Simulation summary

| Formula | Space group | Theory | Remark | Result |
|---|---|---|---|---|
| 2H-WSe2 | P63/mmc | rev-vdW-DF2 | - | magnetic moment 0.00 μB/formula unit |
| Nb2Ti3Cr3O16 | No. 1 | r2SCAN+U | - | magnetic moment per formula unit 8.00 μB |
| AlNiCoNb | No. 215 | PBEsol | doubtful; another spin order may be lower | net moment per formula unit 1.10 μB |
| Cd8MoAs15 | No. 1 | r2SCAN+rVV10 | - | net magnetic moment 0.00 μB/formula unit |
| V3WSe7Te | No. 156 | LDA | another spin order may be lower | total spin moment per formula unit 1.94 μB |
| V2CrNa3S6 | No. 12 | r²SCAN | - | magnetic moment 7.00 μB/formula unit |
| Au2ZnO4 | No. 141 | HSE06+D3 | - | net moment 0.00 μB/formula unit |
| Ru2CaSrO6 | No. 123 | PBE | another spin order may be lower | total magnetic moment 4.06 μB/formula unit |
| Pt3YLi2 | No. 191 | r²SCAN | - | magnetic moment 0.00 μB/formula unit |
| Be2BCN | No. 160 | HSE06 | - | net magnetic moment 0.00 μB per formula unit |
| MoUSr2O6 | No. 14 | r2SCAN+U | - | net magnetic moment per formula unit 4.0 μB |
| Mn2P2As3Cl3 | No. 157 | PBE | another spin order may be lower | total magnetic moment 8.59 μB/formula unit |
| Na2S | No. 129 | r²SCAN | - | net magnetic moment 0.00 μB/formula unit |
| WB6O12 | No. 148 | PBEsol | - | total magnetic moment per formula unit 0.00 μB |
| Bi2SeS2 | No. 62 | rev-vdW-DF2 | - | magnetic moment 0.00 μB/formula unit |
| UCaBa2O6 | No. 14 | r²SCAN | - | net magnetic moment 0.00 μB/formula unit |